Calculated properties

## ordered CsBr$_{0.2}$Cl$_{0.8}$ in I4/m
r2SCAN+rVV10 results
linear pressure coefficient of E$_{g}$: 136 meV/GPa
calculated bandgap volume deformation potential α$_{V}$: -2.13 eV
calculated change in the smallest direct energy gap per unit volumetric strain: -2.14 eV
K: 15.6 GPa

## NbRu$_{2}$RhAl$_{2}$ (110) surface in P4mm, 4.3 Å thick
r2SCAN meta-GGA results
WF: 4.59 eV